1. orthorhombic MnNi6Al5 (Cmmm): r²SCAN volume of the unit cell 283.9 Å³, number of formula units Z 2
2. trigonal CaMg7O8 (P3m1): MACE-MPA-0+D3(BJ) (machine-learned potential) volume of the unit cell 198.6 Å³, number of atoms in the cell 16
3. trigonal Ca3SrNb2O9 (P-3m1): HSE volume of the unit cell (15 atoms) 224.6 Å³, volume per atom 14.97 Å³
4. PdPtNiSi3 (R3m): r²SCAN+rVV10 volume of the unit cell (hexagonal axes) 263.7 Å³, number of atoms in the cell 18
5. tetragonal InGa2AlSb4 (P-42m): PET-MAD-S 1.6 (machine-learned potential) volume of the unit cell (8 atoms) 244.5 Å³
6. rhombohedral RbLiGe2I6 (R3): r²SCAN volume of the unit cell (hexagonal axes) 1234 Å³, number of formula units Z 3, volume per atom 41.15 Å³
7. orthorhombic Au2TiSi (Pmmn): r²SCAN volume of the unit cell (Z = 20) 1301 Å³
8. cubic YGaF6 (Fm-3m): PET-MAD-S 1.6 (machine-learned potential) volume of the unit cell (Z = 4) 535.1 Å³
9. trigonal Hg15Ni13O28 (P-3): r²SCAN volume of the unit cell (Z = 1) 729.7 Å³
10. Li3AgCd2Ge2Se6Te2 (P1): HSE volume of the unit cell (16 atoms) 425.0 Å³, volume per atom 26.56 Å³
11. orthorhombic Ga7N2P3As2 (Imm2): GGA-PBEsol volume of the unit cell 501.6 Å³, number of atoms in the cell 28, volume per atom 17.91 Å³
12. cubic MgZnSc4Se8 (F-43m): GGA-PBEsol volume of the unit cell 1331 Å³, number of formula units Z 4, volume per atom 23.77 Å³
13. trigonal NbMo2Si3C6 (P3m1): GGA-PBEsol volume of the unit cell 139.6 Å³, number of formula units Z 1
14. hexagonal LaH2F (P6/mmm): GGA-PBEsol volume of the unit cell 68.36 Å³, number of atoms in the cell 4, volume per atom 17.09 Å³
15. cubic Fe3Rh (Pm-3m): PET-OMat-S (machine-learned potential) (remark: not the ground state) volume of the unit cell (Z = 1) 48.44 Å³
16. NbFeGe (Pnma): GGA-PBEsol volume of the unit cell 166.3 Å³, number of atoms in the cell 12
17. hexagonal Ni6As (P6_3/m): GGA-PBE volume of the unit cell 157.5 Å³, number of atoms in the cell 14, volume per atom 11.25 Å³
18. tetragonal tungsten(VI) oxide (I4mm): r²SCAN+rVV10 volume of the unit cell 127.0 Å³, number of atoms in the cell 8
19. TiAu4 (I4/m): r²SCAN volume of the unit cell 170.0 Å³, number of atoms in the cell 10
20. rhombohedral Ta(SeO3)F3 (R-3): r²SCAN+rVV10 volume of the unit cell (hexagonal axes) 677.8 Å³, number of atoms in the cell 48, volume per atom 14.12 Å³
21. orthorhombic TaSi4C5 (Imm2): PET-MAD-S 1.6 (machine-learned potential) volume of the unit cell 221.3 Å³, number of formula units Z 2
22. HgPbS2 (Cm): r²SCAN volume of the unit cell (Z = 4) 463.5 Å³, volume per atom 28.97 Å³
23. rhombohedral SrNi2In (R-3m): r²SCAN volume of the unit cell (hexagonal axes) 260.9 Å³, number of formula units Z 3
24. orthorhombic Mo2AlRh (Pmm2): GGA-PBEsol volume of the unit cell 58.40 Å³, number of atoms in the cell 4